Simulation summary

yttrium copper indium sulfide (Y2CuInS4) (space group Cmcm, No. 63); HSE06+SOC; intrinsic Seebeck coefficient along the a axis at 900 K: -349 μV/K; Seebeck coefficient Sb of the undoped material at 900 K: 152 μV/K; intrinsic Seebeck coefficient along the c axis at 900 K: 727 μV/K
silver mercury tin sulfide (Ag2HgSnS4) (space group I-42m, No. 121); r²SCAN+SOC (remark: The undoped crystal's own electrons and holes change the coefficient by 10 μV/K or more up to 10¹⁹ per cm³ at 600 K and up to 10²⁰ at 900 K, and the second set's often at heavier doping and lower temperature too. Those values, of which some even have their sign reversed, hang on the gap, and on giving electrons and holes the same relaxation time. r2SCAN usually makes a gap too narrow. HSE06 gives these bands a gap of 0.96 eV); intrinsic S at 300 K: -381 μV/K; intrinsic S at 600 K: -182 μV/K; intrinsic S at 900 K: -122 μV/K
mercury tin selenide (HgSnSe) (space group P3m1, No. 156); r²SCAN+SOC (remark: The undoped crystal's own electrons and holes change the coefficient by 10 μV/K or more up to 10²⁰ per cm³ at 300 K, up to 10²¹ at 600 K and up to 10²¹ at 900 K, and the second set's often at heavier doping and lower temperature too. Those values, of which some even have their sign reversed, hang on the overlap, and on giving electrons and holes the same relaxation time. r2SCAN can close a real gap. HSE06 gives these bands no gap); intrinsic Seebeck coefficient along the a axis at 300 K: 2 μV/K; intrinsic Seebeck coefficient along the a axis at 600 K: 3 μV/K; intrinsic Seebeck coefficient along the a axis at 900 K: 1 μV/K; intrinsic Seebeck coefficient along the c axis at 300 K: -37 μV/K; intrinsic Seebeck coefficient along the c axis at 600 K: -68 μV/K; intrinsic Seebeck coefficient along the c axis at 900 K: -86 μV/K
BiScS3 (space group P21/m); r²SCAN+SOC (remark: The undoped crystal's own electrons and holes change the coefficient by 10 μV/K or more up to 10¹⁸ per cm³ at 900 K, and the second set's often at heavier doping and lower temperature too. Those values hang on the gap, and on giving electrons and holes the same relaxation time. r2SCAN usually makes a gap too narrow. HSE06 gives these bands a gap of 1.39 eV); intrinsic S at 600 K: 37 μV/K
Cu2HgGeTe2Se2 (space group C2, No. 5); r²SCAN+SOC (remark: The undoped crystal's own electrons and holes change the coefficient by 10 μV/K or more up to 10¹⁹ per cm³ at 300 K, up to 10²⁰ at 600 K and up to 10²⁰ at 900 K, and the second set's often at heavier doping and lower temperature too. Those values, of which some even have their sign reversed, hang on the overlap, and on giving electrons and holes the same relaxation time. r2SCAN can close a real gap. HSE06 gives these bands a gap of 0.34 eV); intrinsic thermopower along the third most conductive direction at 300 K: -84 μV/K; intrinsic thermopower along the third most conductive direction at 600 K: -72 μV/K; intrinsic thermopower along the third most conductive direction at 900 K: -50 μV/K
ZnGa2Te2S2 (space group P1, No. 1); r²SCAN+SOC; intrinsic S at 900 K: -523 μV/K
La3SbN2 (space group Pmmn, No. 59); r²SCAN+SOC (remark: The undoped crystal's own electrons and holes change the coefficient by 10 μV/K or more up to 10¹⁸ per cm³ at 300 K, up to 10¹⁹ at 600 K and up to 10²⁰ at 900 K, and the second set's often at heavier doping and lower temperature too. Those values hang on the gap, and on giving electrons and holes the same relaxation time. r2SCAN usually makes a gap too narrow. HSE06 gives these bands a gap of 0.25 eV); intrinsic Seebeck coefficient along the a axis at 300 K: -1 μV/K; intrinsic Seebeck coefficient along the a axis at 600 K: 58 μV/K; intrinsic Seebeck coefficient along the a axis at 900 K: 72 μV/K; Seebeck coefficient Sb of the undoped material at 300 K: -104 μV/K; Seebeck coefficient Sb of the undoped material at 600 K: -109 μV/K; Seebeck coefficient Sb of the undoped material at 900 K: -95 μV/K
Bi4Te3Se3 (space group Cm, No. 8); HSE06+SOC; Seebeck coefficient along the maximum-conductivity direction at zero doping and T = 300 K: -39 μV/K; Seebeck coefficient along the maximum-conductivity direction at zero doping and T = 600 K: -37 μV/K; Seebeck coefficient along the maximum-conductivity direction at zero doping and T = 900 K: -44 μV/K; undoped Seebeck coefficient along the second-best conducting direction at 300 K: -69 μV/K; undoped Seebeck coefficient along the second-best conducting direction at 600 K: -63 μV/K; undoped Seebeck coefficient along the second-best conducting direction at 900 K: -67 μV/K
PdGeS (space group Pca21); HSE06+SOC; intrinsic S at 300 K: -343 μV/K; intrinsic S at 600 K: -198 μV/K; intrinsic S at 900 K: -143 μV/K
yttrium aluminum carbide (YAlC) (space group Cmcm, No. 63); HSE06+SOC; intrinsic Seebeck coefficient along the a axis at 300 K: -20 μV/K; intrinsic Seebeck coefficient along the a axis at 600 K: -34 μV/K; intrinsic Seebeck coefficient along the a axis at 900 K: -37 μV/K; Seebeck coefficient Sb of the undoped material at 300 K: -7 μV/K; Seebeck coefficient Sb of the undoped material at 600 K: -11 μV/K; Seebeck coefficient Sb of the undoped material at 900 K: -11 μV/K
zinc indium sulfide (Zn3In2S6) (space group P3m1, No. 156); r²SCAN+SOC (remark: The undoped crystal's own electrons and holes change the coefficient by 10 μV/K or more up to 10¹⁹ per cm³ at 600 K and up to 10¹⁹ at 900 K, and the second set's often at heavier doping and lower temperature too. Those values, of which some even have their sign reversed, hang on the gap, and on giving electrons and holes the same relaxation time. r2SCAN usually makes a gap too narrow. HSE06 gives these bands a gap of 0.74 eV); intrinsic Seebeck coefficient along the a axis at 300 K: -245 μV/K; intrinsic Seebeck coefficient along the a axis at 600 K: -88 μV/K; intrinsic Seebeck coefficient along the a axis at 900 K: -46 μV/K
AuGe2S2 (space group C2/m); HSE06+SOC; intrinsic S at 300 K: 16 μV/K; intrinsic S at 600 K: 22 μV/K; intrinsic S at 900 K: 23 μV/K
barium thorium selenide (Ba3ThSe7) (space group Imm2, No. 44); r²SCAN+SOC (remark: The undoped crystal's own electrons and holes change the coefficient by 10 μV/K or more up to 10¹⁹ per cm³ at 900 K, and the second set's often at heavier doping and lower temperature too. Those values hang on the gap, and on giving electrons and holes the same relaxation time. r2SCAN usually makes a gap too narrow. HSE06 gives these bands a gap of 1.72 eV); intrinsic Seebeck coefficient along the a axis at 600 K: -990 μV/K; intrinsic Seebeck coefficient along the a axis at 900 K: -711 μV/K; Seebeck coefficient Sb of the undoped material at 600 K: 1188 μV/K; Seebeck coefficient Sb of the undoped material at 900 K: 855 μV/K; intrinsic Seebeck coefficient along the c axis at 600 K: -851 μV/K; intrinsic Seebeck coefficient along the c axis at 900 K: -541 μV/K
strontium zirconium selenide (SrZrSe3) (space group Pnma, No. 62); r²SCAN+SOC (remark: The undoped crystal's own electrons and holes change the coefficient by 10 μV/K or more up to 10¹⁸ per cm³ at 600 K and up to 10¹⁹ at 900 K, and the second set's often at heavier doping and lower temperature too. Those values hang on the gap, and on giving electrons and holes the same relaxation time. r2SCAN usually makes a gap too narrow. HSE06 gives these bands a gap of 0.69 eV); intrinsic Seebeck coefficient along the a axis at 300 K: 376 μV/K; intrinsic Seebeck coefficient along the a axis at 600 K: 216 μV/K; intrinsic Seebeck coefficient along the a axis at 900 K: 166 μV/K; Seebeck coefficient Sb of the undoped material at 300 K: -136 μV/K; Seebeck coefficient Sb of the undoped material at 600 K: -109 μV/K; Seebeck coefficient Sb of the undoped material at 900 K: -101 μV/K
copper hafnium telluride (Cu2HfTe3) (space group C2/m, No. 12); HSE06+SOC; Seebeck coefficient along the maximum-conductivity direction at zero doping and T = 300 K: 192 μV/K; Seebeck coefficient along the maximum-conductivity direction at zero doping and T = 600 K: 43 μV/K; undoped Seebeck coefficient along the second-best conducting direction at 300 K: 474 μV/K; undoped Seebeck coefficient along the second-best conducting direction at 600 K: 128 μV/K; undoped Seebeck coefficient along the second-best conducting direction at 900 K: 66 μV/K
magnesium mercury selenide (MgHgSe2) (space group Pmn2_1, No. 31); HSE06+SOC; intrinsic Seebeck coefficient along the a axis at 900 K: -367 μV/K; Seebeck coefficient Sb of the undoped material at 900 K: -712 μV/K; intrinsic Seebeck coefficient along the c axis at 900 K: -545 μV/K
Ru2As3P (space group Pm); r²SCAN+SOC (remark: The undoped crystal's own electrons and holes change the coefficient by 10 μV/K or more up to 10¹⁸ per cm³ at 600 K and up to 10²⁰ at 900 K, and the second set's often at heavier doping and lower temperature too. Those values hang on the gap, and on giving electrons and holes the same relaxation time. r2SCAN usually makes a gap too narrow. HSE06 gives these bands a gap of 0.84 eV); Seebeck coefficient along the maximum-conductivity direction at zero doping and T = 300 K: 412 μV/K; Seebeck coefficient along the maximum-conductivity direction at zero doping and T = 600 K: 154 μV/K; Seebeck coefficient along the maximum-conductivity direction at zero doping and T = 900 K: 47 μV/K; undoped Seebeck coefficient along the second-best conducting direction at 300 K: 275 μV/K; undoped Seebeck coefficient along the second-best conducting direction at 600 K: 43 μV/K; undoped Seebeck coefficient along the second-best conducting direction at 900 K: -48 μV/K
Ta3AlC2 MAX phase; HSE06+SOC; intrinsic S at 300 K: -19 μV/K; intrinsic S at 600 K: -17 μV/K; intrinsic S at 900 K: -17 μV/K
CuSbAs2 (space group I-42d, No. 122); r²SCAN+SOC (remark: The undoped crystal's own electrons and holes change the coefficient by 10 μV/K or more up to 10²⁰ per cm³ at 300 K, up to 10²⁰ at 600 K and up to 10²¹ at 900 K, and the second set's often at heavier doping and lower temperature too. Those values hang on the overlap, and on giving electrons and holes the same relaxation time. r2SCAN can close a real gap. HSE06 gives these bands no gap); intrinsic S at 300 K: 2 μV/K; intrinsic S at 600 K: 0 μV/K; intrinsic S at 900 K: 0 μV/K
orthorhombic Bi2Se3; HSE06+SOC; intrinsic Seebeck coefficient along the a axis at 600 K: -666 μV/K; intrinsic Seebeck coefficient along the a axis at 900 K: -430 μV/K; Seebeck coefficient Sb of the undoped material at 600 K: -290 μV/K; Seebeck coefficient Sb of the undoped material at 900 K: -214 μV/K; intrinsic Seebeck coefficient along the c axis at 600 K: -294 μV/K; intrinsic Seebeck coefficient along the c axis at 900 K: -207 μV/K
Ag6SiO4(SO4) (space group I4_1/amd, No. 141); HSE06+SOC; intrinsic S at 600 K: -317 μV/K; intrinsic S at 900 K: -274 μV/K
SrYAgTe2S (space group Cmcm, No. 63); r²SCAN+SOC (remark: The undoped crystal's own electrons and holes change the coefficient by 10 μV/K or more up to 10¹⁸ per cm³ at 900 K, and the second set's often at heavier doping and lower temperature too. Those values hang on the gap, and on giving electrons and holes the same relaxation time. r2SCAN usually makes a gap too narrow. HSE06 gives these bands a gap of 1.39 eV); intrinsic Seebeck coefficient along the a axis at 900 K: -37 μV/K; Seebeck coefficient Sb of the undoped material at 600 K: 208 μV/K; Seebeck coefficient Sb of the undoped material at 900 K: 185 μV/K; intrinsic Seebeck coefficient along the c axis at 600 K: -541 μV/K; intrinsic Seebeck coefficient along the c axis at 900 K: -445 μV/K
ruthenium bromide (RuBr3) (space group Pmmn, No. 59); r²SCAN+SOC (remark: The undoped crystal's own electrons and holes change the coefficient by 10 μV/K or more up to 10²⁰ per cm³ at 300 K, up to 10²¹ at 600 K and up to 10²¹ at 900 K, and the second set's often at heavier doping and lower temperature too. Those values, of which some even have their sign reversed, hang on the gap, and on giving electrons and holes the same relaxation time. r2SCAN usually makes a gap too narrow. HSE06 gives these bands a gap of 1.11 eV; The holes are so heavy that they may hop rather than move in bands, which the calculation assumes); intrinsic Seebeck coefficient along the c axis at 300 K: -132 μV/K
D022 TaAl3 (space group I4/mmm, No. 139); r²SCAN+SOC (remark: The undoped crystal's own electrons and holes change the coefficient by 10 μV/K or more up to 10²¹ per cm³ at 300 K, up to 10²¹ at 600 K and up to 10²¹ at 900 K, and the second set's often at heavier doping and lower temperature too. Those values, of which some even have their sign reversed, hang on the overlap, and on giving electrons and holes the same relaxation time. HSE06 gives these bands no gap); intrinsic S at 300 K: -13 μV/K; intrinsic S at 600 K: -7 μV/K; intrinsic S at 900 K: -7 μV/K
lanthanum tin oxide (La3SnO6) (space group Cmc2_1, No. 36); r²SCAN+SOC (remark: The undoped crystal's own electrons and holes change the coefficient by 10 μV/K or more up to 10²⁰ per cm³ at 300 K, up to 10²⁰ at 600 K and up to 10²¹ at 900 K, and the second set's often at heavier doping and lower temperature too. Those values, of which some even have their sign reversed, hang on the overlap, and on giving electrons and holes the same relaxation time. r2SCAN can close a real gap. HSE06 gives these bands no gap); intrinsic S at 300 K: 0 μV/K; intrinsic S at 600 K: 1 μV/K; intrinsic S at 900 K: 1 μV/K
magnesium mercury sulfide (MgHgS2) (space group R3m, No. 160); HSE06+SOC; intrinsic Seebeck coefficient along the a axis at 900 K: -520 μV/K; intrinsic Seebeck coefficient along the c axis at 900 K: -930 μV/K
RbCd4As3 (space group R-3m); r²SCAN+SOC (remark: The undoped crystal's own electrons and holes change the coefficient by 10 μV/K or more up to 10¹⁹ per cm³ at 300 K, up to 10²⁰ at 600 K and up to 10²⁰ at 900 K, and the second set's often at heavier doping and lower temperature too. Those values, of which some even have their sign reversed, hang on the gap, and on giving electrons and holes the same relaxation time. r2SCAN usually makes a gap too narrow); intrinsic S at 300 K: -96 μV/K; intrinsic S at 600 K: -80 μV/K; intrinsic S at 900 K: -69 μV/K
strontium zinc antimonide (SrZn2Sb2) (space group P-3m1, No. 164); r²SCAN+SOC (remark: The undoped crystal's own electrons and holes change the coefficient by 10 μV/K or more up to 10²⁰ per cm³ at 300 K, up to 10²⁰ at 600 K and up to 10²⁰ at 900 K, and the second set's often at heavier doping and lower temperature too. Those values, of which some even have their sign reversed, hang on the overlap, and on giving electrons and holes the same relaxation time. r2SCAN can close a real gap. HSE06 gives these bands a gap of 0.13 eV); intrinsic Seebeck coefficient along the a axis at 300 K: -52 μV/K; intrinsic Seebeck coefficient along the a axis at 600 K: -64 μV/K; intrinsic Seebeck coefficient along the a axis at 900 K: -70 μV/K; intrinsic Seebeck coefficient along the c axis at 300 K: 114 μV/K; intrinsic Seebeck coefficient along the c axis at 600 K: 175 μV/K; intrinsic Seebeck coefficient along the c axis at 900 K: 188 μV/K
HfOs (space group Pm-3m); r²SCAN+SOC (remark: The undoped crystal's own electrons and holes change the coefficient by 10 μV/K or more up to 10²¹ per cm³ at 300 K, up to 10²¹ at 600 K and up to 10²¹ at 900 K, and the second set's often at heavier doping and lower temperature too. Those values hang on the overlap, and on giving electrons and holes the same relaxation time. HSE06 gives these bands no gap); intrinsic S at 300 K: 4 μV/K; intrinsic S at 600 K: 9 μV/K; intrinsic S at 900 K: 14 μV/K
Ge3Se2S (space group C2/m, No. 12); HSE06+SOC; intrinsic thermopower along the third most conductive direction at 300 K: 141 μV/K; intrinsic thermopower along the third most conductive direction at 600 K: 100 μV/K; intrinsic thermopower along the third most conductive direction at 900 K: 72 μV/K
cesium copper scandium telluride (CsCu2Sc3Te6) (space group C2/m, No. 12); r²SCAN+SOC (remark: The undoped crystal's own electrons and holes change the coefficient by 10 μV/K or more up to 10¹⁹ per cm³ at 300 K, up to 10¹⁹ at 600 K and up to 10²⁰ at 900 K, and the second set's often at heavier doping and lower temperature too. Those values hang on the gap, and on giving electrons and holes the same relaxation time. r2SCAN usually makes a gap too narrow. HSE06 gives these bands a gap of 0.47 eV); intrinsic S at 300 K: 56 μV/K; intrinsic S at 600 K: 25 μV/K; intrinsic S at 900 K: 12 μV/K
Hf2SeS3 (space group P-3m1, No. 164); HSE06+SOC; intrinsic Seebeck coefficient along the a axis at 900 K: -153 μV/K; intrinsic Seebeck coefficient along the c axis at 900 K: 718 μV/K